Nd2O2(SO4) (space group C2/c) / r2SCAN+rVV10 / rigidity modulus 51 GPa / Young's modulus E 134 GPa
Rh2NiGe (space group Fm-3m), (110) surface plane, slab thickness = 6.2 Å / SOGGA (remark: doubtful: it includes the strain energy of another functional's geometry) / surface formation energy 2.0 J/m2
Zr3Ni4Ge4 (space group Immm) / r2SCAN meta-GGA / average volume per atom 15 Å³ per atom
C17H16N4S (space group P-1) / r2SCAN + spin-orbit coupling / hole-band spin splitting 0.00 meV / linear spin-splitting coefficient for holes 0.00 eV Å / SOC-induced conduction-band spin splitting 0.00 meV / spin-splitting coefficient α_CB 0.00 eV Å
PdSn4 (space group Ccce), temperature: 300 K / r2SCAN meta-GGA / 50% thermal conductivity accumulation frequency 28 cm⁻¹ / 90% thermal conductivity accumulation frequency 79 cm⁻¹
LiScRhSb (space group F-43m) / BLYP / B_0 100 GPa
rutile IrO2(100)/zircon-type HfSiO4(101) stack / r2SCAN+rVV10 with HSE06 band edges (remark: this method failed a lab check: a barrier's change between two metals on one substrate) / electron Schottky barrier 4.28 eV / hole Schottky barrier 3.01 eV
V5Rh6Ga (space group Immm) / r2SCAN meta-GGA / V 3d contribution to N(E_F) in states per eV per V atom 0.63 / Rh 4d contribution to N(E_F) in states per eV per Rh atom 0.22 / Ga 4s contribution to N(E_F) in states per eV per Ga atom 0.034 / Ga 4p contribution to N(E_F) in states per eV per Ga atom 0.12
YCrS3 (space group Pnma), (121) surface, ending in S (out of 3 S) over 2 S (out of 3 S) and S / r2SCAN meta-GGA / sphere-integrated magnetisation of the outermost chromium atoms 2.68 μB
Y2Pd3Au2 (space group C2/m) / r2SCAN meta-GGA / plasma energy ħω_p 3.66 eV / Fermi velocity v_F (rms) 5.36 ×10⁵ m/s / ρ_0λ product 20.7 ×10⁻¹⁶ Ω m² / lowest Drude plasma frequency 3.24 eV / maximum plasma frequency 4.07 eV / product of resistivity and electron mean free path along the most favourable axis 16.4 ×10⁻¹⁶ Ω m²
Sr2Cu2In (space group Immm) / r2SCAN meta-GGA / rigidity modulus 19.9 GPa / Young's modulus E 51.5 GPa / Poisson's ratio σ 0.30 / density 5.43 g/cc / bulk modulus 41.0 GPa / universal anisotropy index (5G_V/G_R + K_V/K_R − 6) 0.62
SrSc2F8 (space group C2/m), Sc_i, growth conditions most conducive to defect formation / r2SCAN with HSE06 band edges / formation energy (E_F = E_g/2) -3.65 eV
Ni3(BO3)2 (space group Pnnm) / r2SCAN+U / electron occupation of the 3d subshell per nickel atom 8.2 / occupied Ni 3d band center relative to the valence band maximum -2.69 eV / electron occupation of the 2p subshell per boron atom 1.0 / occupied B 2p band center relative to the valence band maximum -5.68 eV / electron occupation of the 2p subshell per oxygen atom 5.1 / occupied O 2p band center relative to the valence band maximum -3.90 eV
Y2O2(CN2) (space group P-3m1), temperature: 600 K / r2SCAN meta-GGA / force from third-order IFCs as % of that from second-order IFCs at classical thermal displacements 22 / percent of heat-carrying phonon scattering due to four-phonon processes 24 / off-diagonal contribution to lattice thermal conductivity in percent 10
Ta2Mo2O11 (space group R-3m) / r2SCAN+rVV10 / Δa/a_0 in percent at a ΔV/V_0 of 1% 0.04 / percentage change in lattice constant c for a volume change of 1% 0.92
Zr4InTe8 (space group R-3m), neutral Te_i, 26-atom supercell / DFT (PBEsol) / near-Fermi-level density of states (DOS, window half-width ≈ 0.4 eV) 0.419 states/eV per atom
Cu2CdGeSe2S2 (space group P1) / r2SCAN meta-GGA / mean nearest-neighbour (NN) distance of sulfur for a coordination number of 4 2.347 Å
YAu4Bi (space group F-43m) / r2SCAN meta-GGA / calculated E_g (with SOC) 0.00 eV
Y2Ru2In (space group Immm) / r2SCAN meta-GGA (remark: metallic, and in good metals electrons carry most of the heat) / ratio of bulk modulus to shear modulus 2.74 / longitudinal speed of sound 4.56 km s⁻¹ / transverse elastic wave velocity v_t 2.26 km s⁻¹ / average acoustic velocity 2.54 km s⁻¹ / Debye temperature θ_D 272 K / minimum lattice thermal conductivity κ_min 0.66 W/m-K
CuAgZn (space group P4/nmm) / r2SCAN meta-GGA / unscreened free-carrier plasma energy ħω_p 8.69 eV / minimum unscreened plasma energy over polarizations 7.66 eV / lowest plasmon frequency 2.85 eV / transparency bandwidth above the plasmon resonance 0.00 eV / localised surface plasmon Q factor (−ε_1/ε_2) for 633 nm light 6.2 / total solar absorptance of an opaque surface 14 %
MgZnPb2Bi4 (space group P4/mmm), 2/2 SL / r2SCAN meta-GGA (remark: doubtful: it includes the strain energy of another functional's geometry) / formation energy per atom 0.1 eV atom⁻¹
Ca3SnBr8 (space group R-3m) / r2SCAN+rVV10 / E above hull 14 meV/atom / cohesive energy of the solid 3.75 eV atom⁻¹ / density 3.73 g/cc / ΔE_f with SOC -1.912 eV atom⁻¹
Re6IrPd (space group P-6m2) / r2SCAN meta-GGA / real part of the dielectric function at 633 nm 12 / ε″(633 nm) 28
TaSe2 (space group R3m), at 6 GPa / r2SCAN+D3(BJ) / B_0 87 GPa; vs experimental value: TaSe2 (phase not stated) at ambient pressure: bulk modulus = 44 GPa
Cs3VO2(SO4)2 (space group P2/c) / r2SCAN meta-GGA / average Cs Bader charge 0.92 e / average V Bader charge 2.22 e / average S Bader charge 4.04 e / average O Bader charge -1.31 e
La3ScSe6 (space group Pnnm) / r2SCAN+rVV10 shifted to the HSE06 gap / zero-frequency electronic refractive index 2.84 / optical dielectric constant 8.04 / n(589 nm) 3.15 / static electronic birefringence 0.033 / birefringence Δn at 589 nm 0.032 / direct optical absorption onset E_onset at 1 μm⁻¹ 1.63 eV
Ti2Ga3 (space group P4/m), (100) surface plane, Ga termination above Ga and Ti and, on the other side, Ga termination above Ti / r2SCAN meta-GGA / surface energy averaged over both terminations 1.67 J/m2 / tensile surface stress averaged over both faces and all in-plane directions 2.3 N/m
TaW2Ga (space group P4/mmm) / WC / formation energy per atom 0.1 eV atom⁻¹
PtSnSe4 (space group C2/m), temperature: 300 K / r2SCAN+rVV10 / lattice contribution to the thermal conductivity 16 W/m-K / isotopically pure lattice thermal conductivity 17 W/m-K / κ_ph with boundary scattering for 100 nm grains 8.1 W/m-K / thermal diffusivity due to phonons 9.7 mm²/s / isochoric volumetric heat capacity 1.66 MJ/(m³ K) / C_v-weighted anharmonic phonon linewidth as % of frequency 0.59
FeV2O6 (space group P21/c) / r2SCAN+U / electric field gradient V_zz at Fe -4.56 ×10²¹ V/m² / quadrupole asymmetry parameter for iron 0.55
Ba2Pt6SnAs (space group C2/m) / r2SCAN meta-GGA / R(450 nm) 52 % / R(550 nm) 54 % / R(633 nm) 54 % / R(650 nm) 54 %
glassy (SnO2)0.601(SiO2)0.306(In2O3)0.093 / r2SCAN+rVV10 (remark: a learned potential made the glass) / harmonic heat capacity at 100 K 0.173 J/(g K) / harmonic heat capacity at 150 K 0.258 J/(g K) / harmonic heat capacity at 200 K 0.325 J/(g K) / harmonic heat capacity at 250 K 0.378 J/(g K) / harmonic heat capacity at 300 K 0.419 J/(g K) / harmonic heat capacity at 400 K 0.474 J/(g K)